DFT results

| crystal | symmetry | method | remark | result |
|---|---|---|---|---|
| trigonal Ga2InN3 (gallium indium nitride) | P-3m1, #164 | PBEsol | - | unit-cell volume 62.73 Å³; number of formula units Z 1 |
| orthorhombic RbY(TeO3)2 | Pnma, #62 | optB86b-vdW | - | unit-cell volume (40 atoms) 701.6 Å³; volume per atom 17.54 Å³ |
| orthorhombic Sr2CaNSb | Imma, #74 | r2SCAN | - | unit-cell volume 527.6 Å³; number of formula units Z 4; volume per atom 26.38 Å³ |
| cubic strontium selenite (SrSeO3) | P213, #198 | PBE | - | unit-cell volume (20 atoms) 347.8 Å³ |
| rhombohedral Bi2In2S (bismuth indium sulfide) | R-3m, #166 | SevenNet-l3i5 (machine-learned potential) | doubtful: it relaxed to a cell whose proportions differ from the given one's by over 8% | unit-cell volume (hexagonal axes) 437.1 Å³; number of atoms in the cell 15 |
| antigorite (Mg48Si34O85(OH)62) | - | HSE06 | - | unit-cell volume (Z = 1) 2954 Å³ |
| orthorhombic CsBaTiF6 (cesium barium titanium fluoride) | Imma, #74 | r²SCAN+U | - | unit-cell volume (Z = 4) 698.4 Å³; volume per atom 19.40 Å³ |
| tetragonal PbSi2 (lead silicide) | I4/mmm, #139 | LDA | - | unit-cell volume 120.2 Å³; number of atoms in the cell 6; volume per atom 20.03 Å³ |
| Ti3MoIr | Cmcm | PBEsol | - | unit-cell volume 301.2 Å³; number of formula units Z 4 |
| monoclinic ordered In0.25Ga0.25Al0.5N | Cm, #8 | r2SCAN | - | unit-cell volume 189.1 Å³; number of atoms in the cell 16 |
| CsSnI3 | R-3m | r²SCAN+rVV10 | - | unit-cell volume (hexagonal axes, Z = 9) 2071 Å³ |
| orthorhombic RbBeScS3 (rubidium beryllium scandium sulfide) | Cmcm, #63 | r2SCAN | - | unit-cell volume 537.8 Å³; number of formula units Z 4; volume per atom 22.41 Å³ |
| monoclinic ordered Hf0.5Ti2.5MoGa2 | C2/m, #12 | PBEsol | - | unit-cell volume 376.8 Å³; number of atoms in the cell 24 |
| SrPt3Al2 | P6/mmm | PET-OMat-S (machine-learned potential) | - | unit-cell volume 111.3 Å³; number of formula units Z 1 |
| hexagonal intermetallic Ti3Pt2Ga3 | P-62m, #189 | r2SCAN | - | unit-cell volume 128.1 Å³; number of atoms in the cell 8 |
| L21 Ru2VGe | - | r²SCAN+rVV10 | - | unit-cell volume 212.5 Å³; number of formula units Z 4 |
| matlockite-type bismuth oxychloride | - | HSE06+D3 | - | unit-cell volume 107.8 Å³; number of formula units Z 2 |
| Ti2ZnAl2Ga | P2/m | PET-OMAD-S (machine-learned potential) | - | unit-cell volume 90.97 Å³; number of formula units Z 1 |
| triclinic CsCuI2Cl6 | P-1, #2 | r²SCAN+rVV10 | - | unit-cell volume 306.5 Å³; number of formula units Z 1; volume per atom 30.65 Å³ |
| monoclinic Sr2AgF7 (strontium silver fluoride) | P21/c, #14 | r2SCAN | - | unit-cell volume (40 atoms) 569.2 Å³ |
| monoclinic Na2NpO2Cl4 | C2/m, #12 | r2SCAN | - | unit-cell volume (Z = 2) 415.4 Å³; volume per atom 23.08 Å³ |
| rhombohedral intermetallic CoFe3 | R-3m, #166 | MACE-MPA-0 (machine-learned potential) | - | unit-cell volume (hexagonal axes) 141.1 Å³; number of formula units Z 3 |
| trigonal CsCdGa3Sn4Te4 | P-3m1, #164 | r²SCAN+rVV10 | - | unit-cell volume 963.3 Å³; number of atoms in the cell 26 |
| hexagonal intermetallic Sr2PtCu | P63/mmc, #194 | PBEsol | - | unit-cell volume (8 atoms) 248.3 Å³ |
| orthorhombic Cu2CdVS2Se2 | Fmm2, #42 | HISS | - | unit-cell volume (32 atoms) 683.7 Å³ |
| tetragonal KSbTe2 | P4mm, #99 | HSE06 | - | unit-cell volume 158.0 Å³; number of formula units Z 1 |
| LiBi3S5 | C2/m | r²SCAN+rVV10 | - | unit-cell volume 860.0 Å³; number of formula units Z 4 |
| tetragonal intermetallic Mg2MoPt3 | P4/mmm, #123 | HSE06 | - | unit-cell volume (Z = 1) 91.68 Å³; volume per atom 15.28 Å³ |
| triclinic K4NiP2S8 | P-1, #2 | r²SCAN+rVV10 | - | unit-cell volume (Z = 1) 374.4 Å³ |
| trigonal CrMnP2 (chromium manganese phosphide) | P-3m1, #164 | PBE | - | unit-cell volume (Z = 1) 50.01 Å³ |
| tetragonal GaBSb2 | P-4m2, #115 | r2SCAN | - | unit-cell volume (4 atoms) 92.81 Å³ |
| CsRbMg3SiAs4 | P2 | r2SCAN | - | unit-cell volume (10 atoms) 279.5 Å³; volume per atom 27.95 Å³ |